Simulation summary

Ba$_{3}$Ni (Cmmm)
functional: r2SCAN+rVV10
cohesive energy of the solid: 2.80 eV per atom
density: 4.11 g/cm³

BaSr3Ca12 (P4/mmm)
functional: r2SCAN
cohesive energy of the solid: 2.00 eV per atom
density: 1.95 g/cm³